NbPt12Sn3 [P4/mmm], 119Sn Mössbauer spectrum
functional: r2SCAN meta-GGA
mean isomer shift δ with respect to CaSnO3 or SnO2: 1.37 mm/s

La2YPdPt2Sn3 [Amm2, No. 38], Mössbauer hyperfine parameters of 119Sn
functional: r2SCAN meta-GGA
mean isomer shift δ with respect to CaSnO3 or SnO2: 1.82 mm/s

Sn6Te3Se2S [C2/m, No. 12], Mössbauer hyperfine parameters of 119Sn
functional: r2SCAN+rVV10
mean isomer shift δ with respect to CaSnO3 or SnO2: 3.60 mm/s

Pt12ZnSn3 [P4/mmm, No. 123], Mössbauer hyperfine parameters of 119Sn
functional: r2SCAN meta-GGA
mean isomer shift δ with respect to CaSnO3 or SnO2: 1.44 mm/s

Fe6Sn23 [Fm-3m, No. 225], Mössbauer hyperfine parameters of 119Sn
functional: r2SCAN meta-GGA
mean isomer shift δ with respect to CaSnO3 or SnO2: 2.55 mm/s

BaPbSn2Se4 [P2/m, No. 10], Mössbauer hyperfine parameters of 119Sn
functional: r2SCAN+rVV10
mean isomer shift δ with respect to CaSnO3 or SnO2: 3.90 mm/s

Sn4AsTe2Se [P2/m], 119Sn Mössbauer spectrum
functional: r2SCAN+rVV10
mean isomer shift δ with respect to CaSnO3 or SnO2: 3.23 mm/s

NbVCo2Sn2 [Pm], 119Sn Mössbauer spectrum
functional: r2SCAN meta-GGA
mean isomer shift δ with respect to CaSnO3 or SnO2: 1.47 mm/s

Ca2NiIr3Sn4 [P-4m2, No. 115], Mössbauer hyperfine parameters of 119Sn
functional: r2SCAN meta-GGA
mean isomer shift δ with respect to CaSnO3 or SnO2: 1.57 mm/s

Ba2PdSn3 [Fmmm, No. 69], Mössbauer hyperfine parameters of 119Sn
functional: r2SCAN meta-GGA
mean isomer shift δ with respect to CaSnO3 or SnO2: 2.02 mm/s

Sr3Pt2Sn3 [C2/m, No. 12], Mössbauer hyperfine parameters of 119Sn
functional: r2SCAN meta-GGA
mean isomer shift δ with respect to CaSnO3 or SnO2: 2.05 mm/s

Sn5SbTe4 [I4/m], 119Sn Mössbauer spectrum
functional: r2SCAN+rVV10
mean isomer shift δ with respect to CaSnO3 or SnO2: 3.22 mm/s